According to r²SCAN, Sr2NBr (strontium nitride bromide) [R-3m] (at T = 300 K) has a lattice thermal conductivity within one 100 nm grain (a) of 3.5 W/(m K), a lattice thermal conductivity within one 100 nm grain (b) of 3.5 W/(m K) and a lattice thermal conductivity within one 100 nm grain (c) of 1.9 W/(m K).

At the r2SCAN+rVV10 level, C13H8Cl2N6O2 [P-1] shows a mean Bader charge (C) of 0.23 e, a mean Bader charge (H) of 0.16 e, a mean Bader charge (O) of -0.51 e, a mean Bader charge (N) of -0.47 e and a mean Bader charge (Cl) of -0.22 e.